DFT results

ordered CdSi0.5Ge0.5P1.5Sb0.5 in No. 1 was studied in HSE06 hybrid DFT, where its unit cell volume equals 190.8 Å³ and its number of atoms in the cell equals 8.
perovskite KCoF3 in No. 221 was studied in GGA-PBE, where its volume of the unit cell equals 69.65 Å³, its number of formula units Z equals 1 and its volume per atom equals 13.93 Å³.
ZnHg4SeTe4 in P1 was studied in PET-OMat-S+D3(BJ) (machine-learned potential), where its volume of the conventional unit cell equals 324.1 Å³ and its number of formula units Z equals 1.
Within PET-OMat-S (machine-learned potential), VNi2Si3 in No. 160 is found to have a unit cell volume (hexagonal axes) of 242.4 Å³ and a number of formula units Z of 3.
Within HSE06 hybrid DFT, V10Fe in No. 12 is found to have a unit cell volume of 279.0 Å³, a number of formula units Z of 2 and a volume per atom of 12.68 Å³.
Within r2SCAN meta-GGA, ZrV5CN5 in No. 156 is found to have a unit cell volume of 110.1 Å³, a number of formula units Z of 1 and a volume per atom of 9.175 Å³.
Within HSEsol, Tl2CdSiTe4 in I-42m is found to have a cell volume (16 atoms) of 490.7 Å³.
SrEuSi4 in I-4m2 was studied in GGA-PBEsol, where its volume of the conventional unit cell (Z = 2) equals 249.9 Å³.